compound & space group & system & method & remark & result \\
\hline
alpha-alumina & #167 & point defect Cu_{i} & r2SCAN with HSE06 band edges & - & N_unpaired (q = +3) 2; N_unpaired (q = +2) 1; N_unpaired (q = +1) 0.00; N_unpaired (q = 0) 1; N_unpaired (q = -1) 0.00 \\
In2 O16 Rb2 Te6 & #2 & point defect H_{i} & r2SCAN with HSE06 band edges & - & N_unpaired (q = +1) 0.00; N_unpaired (q = 0) 1; N_unpaired (q = -1) 0.00 \\
Fe1 Pt1 Sn2 Ta2 & #122 & point defect V_{Sn} & r2SCAN with HSE06 band edges & - & N_unpaired (q = 0) 2; N_unpaired (q = -1) 3; N_unpaired (q = -3) 1; N_unpaired (q = -4) 0.00 \\
C9H6CrO3 (benzene chromium tricarbonyl) & #11 & point defect V_{H}, 4f site at (0.47, 0.14, 0.86) & r2SCAN+rVV10 with HSE06 band edges & further charges may be stable & N_unpaired (q = 0) 1; N_unpaired (q = -1) 0.00 \\